Calculated properties

crystal  case  functional  remark  result
amorphous Al2O3  Co_i, averaged over sites  HSE  this method failed its lab check; a learned potential made the glass  Anderson effective correlation energy U for the +2 charge state 3.09 eV; Anderson effective correlation energy U for the +1 charge state 1.58 eV
amorphous Al2HfO5  C_Al, averaged over sites  HSE  this method failed its lab check; a learned potential made the glass  Anderson effective correlation energy U for the 0 charge state -1.49 eV